Computed values

formula; space group; method; result
K2AuP; Cmcm; DFT-PBE; "unit cell volume 466.3 Å³; number of atoms in the cell 16"
CsNi25Sn5Te10; P4/m; r2SCAN+rVV10; "cell volume 854.0 Å³; number of formula units Z 1"
Li3VSe2Te2; Cmm2; GAM; unit cell volume (Z = 2) 547.5 Å³
monoclinic Ga4 In2 Se1 Te5; Cm, No. 8; rVV10; "cell volume 775.4 Å³; number of atoms in the cell 24; volume per atom 32.31 Å³"
orthorhombic Fe1 K2 O4 Rb1; Fmm2, No. 42; DFT (r2SCAN); "unit cell volume (Z = 4) 574.7 Å³; volume per atom 17.96 Å³"
L12 Ni3Fe; Pm-3m; SevenNet-0 (machine-learned potential); unit-cell volume (4 atoms) 44.16 Å³
rhombohedral Nb3 Se1 Te7 W1; R3m, No. 160; r2SCAN+rVV10; "unit cell volume (hexagonal axes) 940.3 Å³; number of formula units Z 3"
Ti6ON; P-31c; DFT (r2SCAN); "unit-cell volume 218.6 Å³; number of atoms in the cell 16; volume per atom 13.66 Å³"
orthorhombic Ba1 O2 S1 Si1; P2_12_12_1, No. 19; r2SCAN+rVV10; "unit-cell volume 402.4 Å³; number of formula units Z 4"
Co5Al4Si; P4/mmm; DFT (r2SCAN); "unit-cell volume 111.0 Å³; number of formula units Z 1; volume per atom 11.10 Å³"
tetragonal Co1 F6 Zn2; P-42_1m, No. 113; r2SCAN+U; cell volume V (72 atoms) 834.5 Å³
orthorhombic B4 Ir3 Rh2 Y2; Fmmm, No. 69; DFT (r2SCAN); "volume of the conventional unit cell 600.2 Å³; number of formula units Z 4; volume per atom 13.64 Å³"